Within DFT-PBEsol, CuAu-ordered In<sub>0.5</sub>Ga<sub>0.5</sub>Sb is found to have a formation energy of -0.08 eV atom⁻¹. Ag2ZnSnO4 [Pna21] was studied in r2SCAN+rVV10, where its formation energy equals -1.04 eV atom⁻¹.